DFT (PBEsol) predicts that tetragonal MgCd4S4Te (I-4m2) has a shear modulus (Hill average) of 16.26 GPa, a Young's modulus (Hill average) of 44.42 GPa, an elastic constant C11 of 85.69 GPa, an elastic constant C12 of 35.52 GPa and an elastic constant C13 of 48.86 GPa.

r2SCAN+U predicts that orthorhombic strontium neodymium nickel oxide (SrNd3Ni2O8) (Amm2) (remark: 4f levels left out) has a theoretical least direct gap of 0.60 eV and a theoretical band gap with spin-orbit coupling of 0.60 eV.

r2SCAN meta-GGA gives tetragonal chromium manganese aluminum carbide (CrMn2AlC) (P4/mmm) an absorption of a small sphere in water (400 to 700 nm) of 14 μm²/μm³ and an absorption of a small sphere in water (700 to 1350 nm) of 5.0 μm²/μm³.

HSE06 + SOC gives electrons in monoclinic potassium zinc bromide (K2ZnBr4) (P2_1) a Seebeck coefficient at 600 K (doping 1e+18 per cm³) of -458 μV/K, a Seebeck coefficient at 600 K (doping 1e+19 per cm³) of -264 μV/K and a Seebeck coefficient at 600 K (doping 1e+20 per cm³) of -100 μV/K.

r2SCAN meta-GGA predicts that a dilute Si solute in monoclinic vanadium telluride (V3Te4) (C2/m) (remark: it replaces V; with a chemical potential of -0.92 eV for the replaced atom) has a heat of solution from its element of 0.94 eV.

HSE06 hybrid DFT predicts that monoclinic Ga2AlLa3Ba3Si3 (C2) (lattice parameters set to Ca3La3AlGa2Si3 values) has a density of states within about 0.4 eV of the Fermi level of 0.429 states/eV per atom.

r2SCAN+U gives Ca3Cr2O7 (Cmc21) a volume of 11.3 Å³/atom.

r2SCAN + SOC gives Cs3Rh2O4 (Cmcm) a spin magnetisation of 0.18 T.

DFT (PBEsol) predicts that SrCd5Se6 (C2/m) has a formation energy of -0.73 eV/atom.

r2SCAN+U gives trigonal strontium iron rhodium oxide (SrFeRhO6) (P312) an electron effective mass of 13.00 m_e.

r2SCAN meta-GGA predicts that a neutral Zn vacancy defect (Vac_Zn) in hexagonal IrZnGa intermetallic (P-62m) (27 atoms per supercell) has a mean outward shift of the defect site's first shell of neighbours of -0.037 Å and a largest shift of a host atom of 0.130 Å.

HSE06 hybrid DFT predicts that rhombohedral Al9Ni4Pt2 intermetallic (R3) has a formation energy of -0.83 eV/atom.